First-principles data

When Al4BaCaO8 in Pm (-2.25% biaxial strain parallel to (100)) is calculated with WC, the calculated smallest direct gap is 4.552 eV.
We ran HSE06@PBE on AlGaN2 (11-20) in P3m1 (film thickness 6.3 Å) and found that its calculated smallest direct gap is 3.505 eV.